With GGA-PBEsol, we obtain for Cu2BaO4 (I41/a) a volume of the unit cell (Z = 4) of 366.1 Å³ and a volume per atom of 13.08 Å³.
With GGA-PBEsol, we obtain for HgAsP (P3m1) a volume of the unit cell of 69.34 Å³, a number of formula units Z of 1 and a volume per atom of 23.11 Å³.
With GGA-PBEsol, we obtain for Ca2Sr2Sb2Se (I4/mmm) a volume of the unit cell of 470.8 Å³ and a number of formula units Z of 2.
Calculations on AlZnAu2Sc4 (R-3m) with HSE yield a volume of the unit cell (hexagonal axes) of 465.5 Å³ and a number of atoms in the cell of 24.